Hg6SeSTe4 [C2]; optPBE-vdW; conventional cell volume 770.5 Å³; number of formula units Z 2
YScZrO5 [P-1, no. 2]; DFT-r2SCAN; volume of the unit cell (32 atoms) 405.4 Å³
Ga3AsSb2 [I-4m2, no. 119]; PBEsol+D3(BJ); unit cell volume 314.6 Å³; number of formula units Z 2
ZrNiPb [F-43m, no. 216]; DFT-PBE; volume of the conventional unit cell (12 atoms) 243.1 Å³; volume per atom 20.26 Å³